Computed values

Formula  Symmetry  System  Method  Remark  Result
ZnB2GeO6  R-3  -  r²SCAN+rVV10  -  ΔEf -2.22 eV atom⁻¹
SrPu(BO3)2  R-3  -  r2SCAN  -  net magnetization 0.40 Bohr magnetons per atom
Ba3Fe2RhO9  P6_3mc  at 600 K  r²SCAN+U  -  grain-interior phonon thermal conductivity parallel to a at 100 nm grain size 1.6 W/(m·K); κL ∥ b (within one 100 nm grain) 1.6 W/(m·K); κL along c in a single 100 nm grain 1.4 W/(m·K)
Cu2NiAl  Pmmn  -  r2SCAN  -  free-carrier plasma energy without interband screening 6.81 eV; lowest of the three principal unscreened plasma energies 6.07 eV; ħω of the lowest plasmon 16.44 eV; Q_LSP (−ε′/ε″) at 633 nm 0.71; solar energy absorption of an opaque layer 31 %; VLT (10 nm film) 32 %
Nb10Si7(0001) slab  P-31m  a half layer of Nb termination above 3 Nb  r2SCAN  -  isotropic surface stress f (tensile positive) 1.4 N/m
kaliochalcite (KH3Cu2S2O10)  -  -  PBEsol  -  average volume per atom 10.5 Å3/atom
YAg2ScO4  P-3m1  at 300 K  r2SCAN  -  median mean free path of heat-carrying phonons 30 nm; median group velocity of heat-carrying phonons 3.2 km/s; median τ of heat-carrying phonons 12 ps
Cr5PtPdNi3  Amm2  -  PET-OMat-S (machine-learned potential)  without LO-TO splitting  highest phonon wavenumber at q = 0 (without LO–TO splitting) 281 cm⁻¹
WMo2Se2S4  P3m1  -  r²SCAN+rVV10  -  mean W Bader volume 13.8 Å^3; mean Mo Bader volume 12.6 Å^3; mean Se Bader volume 24.2 Å^3; mean S Bader volume 22.0 Å^3
PtSnBi3  C2/m  -  r²SCAN+rVV10  -  interband ε2 at 0.5 eV 70; interband ε2 at 0.75 eV 58; interband ε2 at 1 eV 42; interband ε2 at 1.25 eV 41; interband ε2 at 1.5 eV 45; interband ε2 at 2 eV 34
tetragonal AgGaS2  -  N_S  r²SCAN with HSE06 band edges  -  emission linewidth at 300 K for electron capture by the 0 charge state 0.25 eV
Ti6Pd5Zn  Cmmm  -  r2SCAN  -  Ti 3d PDOS at EF (states/eV/Ti atom) 1.20; Pd 4d PDOS at EF (states/eV/Pd atom) 0.25; Zn 3d PDOS at EF (states/eV/Zn atom) 0.023
Ag2ZnSnS4  I-4  (001) surface, ending in half a plane of AgZn over 2 S, from the bulk band edges  r2SCAN  -  VBM depth below vacuum 4.88 eV
SnGeTe2  R3m  Sb_Sn, in the growth that favours it most  r²SCAN+rVV10 with HSE06 band edges  -  midgap formation energy 0.01 eV
Ag3Zr2F14  P-1  -  r2SCAN  -  heat capacity per unit mass at constant volume and 298 K 0.528 J/(g K)
Mg2ZrS4  P4_122  -  r2SCAN  -  ΔEf -1.71 eV atom⁻¹